First-principles data

| Compound | Space group | System | Functional | Remark | Result |
|---|---|---|---|---|---|
| Co3 Cu5 | Fmmm | - | r2SCAN meta-GGA | - | mean atomic volume 11.3 A^3/atom |
| Ba4 Mo3 O12 Y1 | Immm | - | r²SCAN+U | - | mean atomic volume 14.3 A^3/atom |
| Au1 S1 | C2/c | - | r2SCAN meta-GGA | - | electronic density of states at the Fermi level N(E_F) 0.27 per eV per atom |
| Tl3Hf4Zr2N4 | P63/mmc | no spin | r2SCAN meta-GGA | - | ΔH_f -1.13 eV atom⁻¹ |
| Zn2PN3 | Cmc21 | +2% biaxial strain in the (010) plane | B1WC | - | calculated lowest direct bandgap 4.635 eV |
| Ge3 O32 Ti5 Zn16 | C2/m | treated as non-magnetic | r²SCANh | - | ΔH_f -2.13 eV atom⁻¹ |
| Ba2 La1 O6 Ta1 | P21/c | La_Ta center | HSE06 hybrid DFT | - | (2-/0) defect level above the top of the valence band 1.41 eV; (2-/0) defect level below the bottom of the conduction band 3.68 eV |
| C1 Sc2 Se1 | P63/mmc | - | GGA-PBEsol | without LO-TO splitting | highest Γ-point phonon frequency 569 1/cm |
| IrPTe | P213 | electrons | HSE06 + SOC | - | S (900 K, doping 1e+18 cm⁻³) -592 uV/K; S (900 K, doping 1e+19 cm⁻³) -396 uV/K; S (900 K, doping 1e+20 cm⁻³) -210 uV/K; S (900 K, doping 1e+21 cm⁻³) -92 uV/K |
| cobalt-iron-hafnium-silicon metallic glass (53 at.% Co, 27 at.% Fe, 14 at.% Hf and 6 at.% Si) | - | - | r2SCAN meta-GGA | a learned potential made the glass | mass density (ρ) 9.59 g/cm3 |
| Cr1 Se4 Te2 W2 | P3m1 | - | r2SCAN meta-GGA | - | calculated lowest direct bandgap 0.721 eV |
| Ga1 Ti6 Zn1 | Pm-3 | - | BEEF-vdW | - | mean atomic volume 16.2 A^3/atom |
| Ba3Zn2Ga4 | C2/m | - | r2SCAN meta-GGA | - | incompressibility 38 GPa |
| hexagonal La2O3 | P-3m1 | Al_La–Zr_La complex | HSE06 hybrid DFT | the host may rearrange around Al_La–Zr_La(+2) | magnetic moment (q = +2) 1 Bohr magnetons |
| K5SnSb3 | P21/c | - | HSE06 hybrid DFT | - | calculated minimum direct band gap 1.15 eV; calculated E_gap with SO coupling 1.04 eV; calculated lowest direct energy gap with spin–orbit effects 1.04 eV |
| As2 Cs1 Mg4 P1 | P4/mmm | - | optPBE-vdW | - | lowest optical phonon frequency at Γ (imaginary shown as negative) 42.80 1/cm |